r²SCAN run on tetragonal BaPrBi (space group #139) (remark: 4f moments left out; the magnetic order is undecided) finished: net magnetic moment = 0.70 μB/formula unit
WC run on BaSrCrTaO6 (space group F-43m) (remark: not the ground state) finished: total magnetic moment = 3.0 μB/formula unit
r²SCAN run on orthorhombic Co2MnGe (space group #44) finished: magnetic moment per formula unit = 6.6 μB
r²SCAN+rVV10 run on orthorhombic Ba4CuAlSb4 (space group #23) finished: total magnetic moment per formula unit = 0.00 μB
r²SCAN run on Fe4CoNiAs6 (space group P21/m) finished: magnetic moment = 0.00 μB per formula unit
r²SCAN+rVV10 run on monoclinic Hg2BeTe3 (space group #9) finished: net moment = 0.00 μB/formula unit
HSE06 run on tetragonal TlPb2BiO4 (space group #99) finished: net magnetic moment = 0.00 μB/formula unit
PBEsol+SOC run on monoclinic FeCo3B4 (space group #6) finished: total magnetic moment = 0.87 μB per formula unit
r²SCAN run on Ba2Y2O5 (space group Ima2) finished: total magnetic moment per formula unit = 0.00 μB
r²SCAN+U run on orthorhombic LiLa4CoO8 (space group #65) finished: magnetic moment = 0.00 μB/formula unit
HSE06 run on tetragonal sodium gallate (NaGaO2) (space group #122) finished: magnetic moment = 0.00 μB/formula unit
MGGAC run on orthorhombic Fe5Al6 (space group #71) (remark: other calculations of this phase find no net moment) finished: total magnetic moment = 7.94 μB/formula unit
r²SCAN+rVV10 run on tetragonal KMg2BiTe (space group #107) finished: net moment = 0.00 μB/formula unit
r²SCAN run on monoclinic K5BiO4 (space group #8) finished: total magnetic moment = 0.00 μB per formula unit
rev-vdW-DF2 run on Pt2Ga3 (space group P-3m1) finished: magnetic moment per formula unit = 0.00 μB
r²SCAN+U run on cubic MnPt3O4 (space group #223) finished: total spin moment per formula unit = 0.00 μB
HSE06+D3 run on Ba2Mg3CdAs4 (space group C222) finished: net magnetic moment = 0.00 μB per formula unit
PBE run on LiBeF3 (space group Ibam) finished: net moment per formula unit = 0.00 μB
r²SCAN run on cubic LuZn2 (space group #227) finished: net moment = 0.00 μB/formula unit
PBE run on cubic BaMnVF6 (space group #216) finished: magnetic moment per formula unit = 2.00 μB
r²SCAN+rVV10 run on trigonal Cs3Te2S (space group #157) finished: total magnetization per formula unit = 0.00 μB
r²SCAN run on monoclinic Cs2PtP2 (space group #12) finished: net magnetic moment = 0.00 μB per formula unit
HSE06+D3 run on AlSiTe3 (space group R-3) finished: magnetic moment = 0.00 μB per formula unit
r²SCAN+U run on Ni2GeO4 (space group Fd-3m) finished: magnetic moment = 0.00 μB/formula unit
HSE06 run on CaThN2 (space group I41/amd) finished: net magnetic moment = 0.00 μB per formula unit
r²SCAN run on LuYO3 (space group P63/mmc) finished: net moment per formula unit = 0.00 μB
PBEsol run on FeB2 (space group P6/mmm) finished: total magnetic moment per formula unit = 0.63 μB
r²SCAN+U+rVV10 run on monoclinic MgV8O20 (space group #6) finished: total magnetic moment = 2.00 μB per formula unit
r²SCAN run on Mn3Co6Sn2Sb (space group Immm) finished: total spin moment = 16.18 μB per formula unit
HSE06 run on orthorhombic TaMoCo5Pt (space group #38) (remark: another spin order may be lower) finished: magnetic moment = 6.40 μB per formula unit
r²SCAN run on tetragonal Zn2SnSiP4 (space group #82) finished: net magnetic moment = 0.00 μB per formula unit
r²SCAN run on tetragonal SrVNiAs2 (space group #129) finished: net magnetic moment = 0.00 μB per formula unit